{"formula": "TbAl3Cl12", "sg": "P3112", "xc": "r2SCAN+rVV10", "mean Tb Bader volume [Å3]": 15.3, "mean Al Bader volume [Å3]": 4.6, "mean Cl Bader volume [Å3]": 33.6}